Computed values

BaSiF6 (space group R-3) was studied in PET-MAD-S 1.6 (machine-learned potential), where its cell volume V (hexagonal axes) equals 324.9 Å³, its number of atoms in the cell equals 24 and its volume per atom equals 13.54 Å³.
Within DFT (PBEsol), orthorhombic NiGe is found to have a cell volume V of 104.8 Å³ and a number of atoms in the cell of 8.
Within DFT (PBEsol), calcite-type ZnCO₃ is found to have a cell volume (hexagonal axes) of 280.5 Å³ and a number of formula units Z of 6.
Within optPBE-vdW, cubic CrIr₃ intermetallic (space group Pm3̄m) is found to have a unit cell volume of 56.45 Å³ and a number of formula units Z of 1.
Within r²SCAN+D3(BJ)-ATM, monoclinic Sn₂GeS₂Se₄ (space group C2/m) is found to have a volume of the unit cell of 436.7 Å³ and a number of formula units Z of 2.
Within CHGNet 0.3.0 (machine-learned potential), tetragonal magnesium cadmium sulfide (Mg₂Cd₃S₅) (space group I4̄m2) is found to have a volume of the conventional unit cell of 499.5 Å³ and a number of formula units Z of 2.
CdSnO2 (space group I-42d) was studied in DFT (PBEsol), where its volume of the unit cell equals 277.8 Å³ and its number of formula units Z equals 4.
TiTa2AgZnSn2Ge (space group P4/nmm) was studied in DFT (r2SCAN), where its volume of the conventional unit cell equals 294.7 Å³, its number of atoms in the cell equals 16 and its volume per atom equals 18.42 Å³.
Within DFT (r2SCAN), orthorhombic FePt₂ intermetallic (space group Immm) is found to have a unit cell volume of 86.88 Å³ and a number of formula units Z of 2.
Within DFT (r2SCAN), tetragonal La₄YCu₅ intermetallic (space group P4/mmm) is found to have a cell volume of 235.2 Å³ and a number of atoms in the cell of 10.
KFeF4 (space group Cmc21) was studied in DFT (r2SCAN), where its conventional cell volume equals 355.0 Å³ and its number of formula units Z equals 4.
CdCl2 (space group R-3m) was studied in rVV10, where its cell volume (hexagonal axes, Z = 3) equals 227.3 Å³.
1T-CrTe₂ (space group P3̄m1) was studied in r²SCAN+rVV10, where its cell volume V equals 78.30 Å³ and its number of atoms in the cell equals 3.
monoclinic lanthanum indium iodide (La₄InI₅) (space group C2/m) was studied in optB86b-vdW, where its conventional cell volume equals 778.0 Å³ and its number of formula units Z equals 2.
Cu3Sn (space group P63/mmc) was studied in DFT (r2SCAN), where its unit-cell volume equals 112.8 Å³ and its number of formula units Z equals 2.
ZrWO5 (space group I4mm) was studied in WC, where its unit cell volume (14 atoms) equals 272.5 Å³ and its volume per atom equals 19.46 Å³.